Calculated properties

r2SCAN+D4 gives orthorhombic BOF (boron oxyfluoride) [Pbca] a D_calc of 2.75 g cm⁻³ and an energy relative to the most stable decomposition products of -15 meV/atom.
r2SCAN+U gives LiNiSi2O6 [C2/c] a theoretical minimum direct band gap of 0.43 eV.
mBJ gives tetragonal HgMoO4 (mercury(II) molybdate) [I41/a] a theoretical offset of the smallest direct gap above Eg from the modified Becke–Johnson (mBJ) potential of 0.12 eV.
PBEsol gives cubic Hf3SiN4 [Pm-3m] a cell volume per atom of 11 Å³/atom.
PBE+D3(BJ) predicts that triclinic Bi3SbSeTe5 [P1] has a lattice parameter a of 4.320 Å, a lattice parameter b of 7.472 Å and a c lattice constant of 10.29 Å.
r2SCAN gives Y2ZrO5 [P-1] a cell volume per atom of 14 Å³/atom.
PBEsol predicts that Cd3Zn4O7 [Imm2] has a theoretical energy band gap of 0.0 eV.
r2SCAN+rVV10 predicts that NaBeN [P4/nmm] has a formation enthalpy of -0.7 eV per atom.